r²SCAN gives phosphorus replacing silicon at the interface between TiSi(111) and Si(001) (1.12×10¹⁴ per cm²) (remark: an idealized interface; this method failed its lab check) a site energy w.r.t. the main interface site (substitutional, bulk-like Si) of 1.21 eV, an energy change on moving the dopant from the main interface site to the Si lattice site in the seventh atomic layer on the Si side of 1.08 eV, an energy at the substitutional site in the third Si atomic layer relative to the main interface site of 0.51 eV, an energy with respect to the main interfacial site when replacing Si in the first atomic layer of silicon of 0.50 eV, an energy of the Si-site substitutional defect in the first atomic layer on the TiSi side, relative to the primary interface site of 0.17 eV and a dopant energy on the Si lattice site in the second TiSi atomic layer from the interface, relative to the primary interface site of 0.00 eV. r²SCAN predicts that carbon replacing silicon at the interface between TiSi(111) and Si(001) (1.12×10¹⁴ per cm²) (remark: another sort of site lies lower; an idealized interface; this method failed its lab check) has a ΔE (interstitial in TiSi interior minus main interface site) of 1.01 eV and an energy at the Si site in bulk TiSi relative to the main interface site of 1.58 eV.